PBEsol predicts that intermetallic Ru7Co3 [P-6m2] has a cell volume V of 125.2 Å³ and a number of atoms in the cell of 10.
PET-MAD-S 1.6 (machine-learned potential) gives intermetallic Au2CuBi [Fm-3m] a cell volume V of 314.1 Å³ and a number of formula units Z of 4.
HSE06 predicts that CuBe2BSe4 [I-42m] has a cell volume V of 272.0 Å³ and a number of formula units Z of 2.
r2SCAN+U gives MgNi4O8 (magnesium nickel oxide) [Imm2] a cell volume V (26 atoms) of 263.4 Å³.